Calculated properties

formula; space group; method; result
AlCl6Co; C2/m; rev-vdW-DF2; "unit cell volume 671.1 Å³; number of formula units Z 4; volume per atom 20.97 Å³"
Ag4Al3; I4/mmm; EAM (force field); "unit cell volume (14 atoms) 234.1 Å³; volume per atom 16.72 Å³"
ordered CuIn0.5Ga0.5Te2; I-42m; LDA; unit cell volume (16 atoms) 438.4 Å³
Ge2Ni2Zr; P4/nmm; r2SCAN; "unit cell volume 145.9 Å³; number of formula units Z 2; volume per atom 14.59 Å³"
Cd2HfMg; P4/mmm; r2SCAN; unit cell volume (Z = 1) 82.58 Å³
B4N3P; Pmm2; PBE+D3(BJ); "unit cell volume 84.25 Å³; number of formula units Z 1"
Ba2Cu3NaS5; C2/m; vdW-DF3-opt2; "unit cell volume 921.4 Å³; number of atoms in the cell 44"
titanium orthosilicate (TiSiO4); C2; PBEsol; "unit cell volume 493.6 Å³; number of atoms in the cell 24"
NaScTe2; P-421m; MS-B86bl; "unit cell volume 238.5 Å³; number of formula units Z 2"
Heusler-type trimanganese silicide; -; MACE-MPA-0 (a learned potential that was trained on PBE), at its own relaxed structure and not DFT's; unit cell volume (16 atoms) 174.1 Å³
Sc5Mg4Cu; P4/mmm; r2SCAN; "unit cell volume 219.8 Å³; number of formula units Z 1"
Cl16Li31MnO8; P4mm; r2SCAN; unit cell volume (56 atoms) 743.1 Å³